- CuCo₅O₈ [No. 216]: PBEsol unit cell volume 515.9 Å³, number of atoms in the cell 56
- Pd₂AuTe₆ [No. 162]: PET-OMAD-S (machine-learned potential) unit cell volume (Z = 1) 218.6 Å³
- SrZnCl₄ [No. 88]: r2SCAN+rVV10 unit cell volume (24 atoms) 597.1 Å³, volume per atom 24.88 Å³
- K2NiF4-type Rb₂ZnF₄ [No. 139]: PBEsol unit cell volume (Z = 2) 232.2 Å³